Computed values

r2SCAN, harmonic run on orthorhombic CoSmGe2 (space group Cmcm) finished: r2SCAN first phonon gap ω_top/ω_bottom (no gap = 1) = 1.04, ZPVE (r²SCAN) = 29.7 meV atom⁻¹, entropy of lattice vibrations at 298 K at the r2SCAN level = 139.2 J/(mol K)